Ca2HfTiAs4 [P2/m] was studied in r²SCAN, where its 3d-projected local density of states at the Fermi level per eV per calcium atom equals 0.093, its 5d-projected local density of states at the Fermi level per eV per hafnium atom equals 0.18, its 3d-projected local density of states at the Fermi level per eV per titanium atom equals 0.43, its 4s-projected local density of states at the Fermi level per eV per arsenic atom equals 0.001 and its 4p-projected local density of states at the Fermi level per eV per arsenic atom equals 0.11.

monoclinic C7H8N4S [P21] was studied in HSE06, where its calculated VBM–CBM gap equals 3.44 eV.

the monoclinic Nb2Te3(100) surface [C2/m] (film thickness 6.2 Å) was studied in HSE06 (remark: doubtful: it includes the strain energy of another functional's geometry), where its γ_surf equals 0.02 J/m^2.

Measurements on CaLaFeO4 (phase not stated) find a Néel temperature of 373 K. Within r²SCAN, CaLaFeO4 [C2221] is found to have a critical temperature for antiferromagnetic order of 375 K, a mean-field critical temperature of 803 K, a Curie–Weiss temperature of -746 K, a bandwidth of the spin-wave dispersion of 92 meV, a largest spin-wave velocity of 38 km s⁻¹ and a minimum magnon velocity v_min of 3.2 km s⁻¹.

Within r2SCAN+rVV10, monoclinic C10H13ClN2O3S [P21] is found to have a N 2p orbital occupancy per atom of 3.8, an occupied N 2p band centre relative to the VBM of -4.81 eV, a S 3p orbital occupancy per atom of 1.5, an occupied S 3p band centre relative to the VBM of -7.13 eV, a Cl 3p orbital occupancy per atom of 5.1 and an occupied Cl 3p band centre relative to the VBM of -2.90 eV.

monoclinic Ni6PtCu2 [C2/m] was studied in r²SCAN, where its total magnetic moment per atom equals 0.48 Bohr magnetons per atom.

Au5Si2Te7 [C2] was studied in r2SCAN+rVV10, where its ρ × λ (worst axis) equals 75.2 ×10⁻¹⁶ Ω m².

Within r²SCAN, Th3CmO8 [R-3m] is found to have an unscreened plasma energy of the conduction electrons of 1.07 eV, a lowest principal unscreened plasma frequency of 0.02 eV, a lowest-energy plasmon of 0.59 eV, a transparency window width above the plasmon energy of 0.74 eV, an opaque-surface solar absorptance α_sol of 85 % and a visible light transmission (VLT) through a 10 nm film of 87 %.

Within r2SCAN+rVV10, orthorhombic C2H7N7 [Pnma] is found to have a C44 of 1.8 GPa, a C55 of 15.9 GPa and a C66 of 2.0 GPa.

monoclinic Y4PtAsTe2 [P2/m] was studied in r2SCAN+rVV10, where its B0 equals 70 GPa.

Within MACE-MPA-0 (machine-learned potential), monoclinic ordered ZnSnP1.5Sb0.5 [C2] is found to have a B0 of 63 GPa.

Within r²SCAN, scheelite-type NaLaW2O8 [I-4] is found to have a C11 of 125 GPa, a C12 of 60.5 GPa, a C13 of 41.7 GPa, a C33 of 111 GPa, a C44 of 24.7 GPa and a C66 of 40.8 GPa.

Al3Ga5C6 [Pm] was studied in r²SCAN, where its heat of formation equals 0.16 eV per atom.

tetragonal Li3Pt2Si [I41/amd] was studied in r²SCAN, where its unscreened plasma energy of the conduction electrons equals 4.82 eV, its lowest principal unscreened plasma frequency equals 3.73 eV, its lowest-energy plasmon equals 13.30 eV, its LSPR quality factor −ε′/ε″ (λ = 633 nm) equals 0.56, its opaque-surface solar absorptance α_sol equals 35 % and its visible light transmission (VLT) through a 10 nm film equals 32 %.

Within r2SCAN+rVV10, hexagonal La (0001)/GdNbO4 (22-1) (remark: this method failed a lab check: work of separation) is found to have a work of separation per unit area of 1.93 J/m^2.

B on C's site next to Mg on Si's site in 4H-SiC [P63mc] was studied in HSE06 (remark: B_C–Mg_Si can rearrange into a lower defect), where its binding energy of the complex (isolated defects minus complex) for Fermi energy at mid-gap equals 0.02 eV, its binding energy of the complex (isolated defects minus complex) for Fermi energy at the conduction band edge equals -1.76 eV and its binding energy of the complex (isolated defects minus complex) for neutral pair from neutral constituents equals 1.38 eV.

Within r2SCAN+SOC, WFe2Ni2 [C2/m] is found to have a MAE per unit volume of 2.48 MJ/m³, a magnetocrystalline energy of 0.46 meV per magnetic atom, a μ₀H_a of 6.1 T, a magnetic hardness parameter of 1.74, a BH_max limit of 205 kJ/m³ and a magnetization due to electron spin of 1.01 T.

tetragonal YOBr [P4/nmm] (lattice fixed to that of SbOBr) was studied in B1WC, where its calculated VBM–CBM gap equals 5.79 eV.

monoclinic Ca2Pd6Ga [C2/m] (+1% [100] uniaxial strain) was studied in r2SCAN+rVV10, where its calculated VBM–CBM gap equals 0.00 eV.

monoclinic Ag8Zn2Ga [C2/m] was studied in r²SCAN, where its B0 equals 102 GPa.

Within r²SCAN, tetragonal Mn6CoNi [P4/mmm] is found to have an absorption cross section per particle volume (C_abs/V) for a small sphere immersed in water, 400 to 700 nm of 11 μm²/μm³ and an absorption cross section per particle volume (C_abs/V) for a small sphere immersed in water, 700 to 1350 nm of 2.6 μm²/μm³.

Within r²SCAN, V_{N}-mediated F_{N} diffusion in cubic TiN [Fm-3m] (rock-salt) is found to have an energy barrier for three-dimensional migration of 2.72 eV and an energy of the highest saddle point for an impurity jump of 1.84 eV.

Within r²SCAN, tetragonal MgHfZr6 [P4/mmm] is found to have a B0 of 86 GPa.

Within MS-B86bl, the neutral V_{Se} defect (site 1 of 3) in trigonal NbW2S3Se3 [P3m1] (36-atom supercell) is found to have an electronic DOS in a window of about ±0.4 eV centered on the Fermi energy of 0.142 states/eV per atom.